Computed values

| Formula | Space group | Case | Functional | Remark | Result |
|---|---|---|---|---|---|
| a-Hf0.44Si0.35Ti0.21O2 | - | - | r2SCAN with HSE06's shift | a learned potential made the glass | calculated optical gap E_opt from Tauc extrapolation 4.450 eV; optical constant n at 633 nm 1.913 |
| CuCdGaS3 | Cm | P on S's site | r2SCAN, against HSE06's band edges | - | acceptor ionization energy 0.82 eV; deepest defect level measured from the nearest band edge 0.59 eV; photon energy ħω_max at the maximum of the defect emission band 0.68 eV; classical carrier capture barrier ΔEb 0.79 eV |